According to r²SCAN, ScZr2Rh [Immm] has a unit cell volume of 162.7 Å³, a number of formula units Z of 2 and a volume per atom of 20.34 Å³. According to r2SCAN+U, orthorhombic Ti2VO6 [#58] has a volume of the unit cell of 194.9 Å³ and a number of atoms in the cell of 18. According to PBEsol, In3AlP3As [Cm] has a volume of the unit cell (16 atoms) of 394.5 Å³. According to SevenNet-l3i5 (machine-learned potential), cubic MoRuSi [#216] has a unit-cell volume (Z = 4) of 193.0 Å³. At the PBEsol level, rhombohedral Ga3VO7 [#160] shows a unit cell volume (hexagonal axes) of 393.7 Å³ and a number of formula units Z of 3. According to MACE-MPA-0 (machine-learned potential), MnAl2Ga [P42/mnm] has a volume of the unit cell (16 atoms) of 257.3 Å³. At the r2SCAN+U level, triclinic Cr3TiO6 [#1] shows a unit-cell volume of 99.90 Å³ and a number of atoms in the cell of 10. At the PBEsol level, Au5Ga2SnPb [Cm] shows a volume of the conventional unit cell (18 atoms) of 363.9 Å³. At the PBEsol level, tetragonal MgAg2GeSe4 [#82] shows a unit cell volume of 403.4 Å³, a number of formula units Z of 2 and a volume per atom of 25.21 Å³. At the PBE level, PbSnSeTe [R3m] shows a cell volume V (hexagonal axes) of 381.4 Å³ and a number of atoms in the cell of 12. According to r²SCAN, monoclinic sodium ditellurite [#15] has a volume of the conventional unit cell of 1094 Å³ and a number of atoms in the cell of 72. According to HSE06, α-gallium oxide has a volume of the unit cell (hexagonal axes) of 288.9 Å³ and a number of formula units Z of 6. At the PET-OMAD-S (machine-learned potential) level, trigonal In2Al2AsBi3 [#156] shows a volume of the unit cell (Z = 1) of 258.8 Å³. At the r²SCAN level, orthorhombic CsFeScS3 [#63] shows a cell volume V (24 atoms) of 599.8 Å³. At the r²SCAN level, rhombohedral CaHg(CO3)2 [#148] shows a unit cell volume (hexagonal axes) of 367.8 Å³, a number of atoms in the cell of 30 and a volume per atom of 12.26 Å³. According to r²SCAN, rhombohedral LaRhPt2Ga4 [#166] has a cell volume V (hexagonal axes) of 426.7 Å³, a number of formula units Z of 3 and a volume per atom of 17.78 Å³. At the Stillinger-Weber (force field) level, orthorhombic Cd4ZnSTe4 [#44] shows a volume of the conventional unit cell of 617.3 Å³ and a number of formula units Z of 2. According to r²SCAN, orthorhombic YAlSi [#63] has a conventional cell volume (12 atoms) of 235.0 Å³ and a volume per atom of 19.58 Å³. At the r²SCAN level, ZnHfF6 [R-3] shows a unit-cell volume (hexagonal axes, 24 atoms) of 347.8 Å³. At the r2SCAN0 level, tetragonal CeCoIn5 [#123] shows a cell volume V of 167.2 Å³ and a number of atoms in the cell of 7. At the r²SCAN level, ZnHfMoO6 [I41/amd] shows a unit-cell volume of 946.8 Å³ and a number of formula units Z of 8. At the PET-OMat-S (machine-learned potential) level, tetragonal MnPdAl2 [#123] shows a unit-cell volume of 55.47 Å³ and a number of formula units Z of 1. According to r2SCAN+rVV10, tetragonal Ba5Sn3O [#140] has a volume of the unit cell (Z = 4) of 1364 Å³. At the MACE-MPA-0 (machine-learned potential) level, cubic SrCaNbTiO6 [#216] shows a unit cell volume of 509.1 Å³ and a number of atoms in the cell of 40.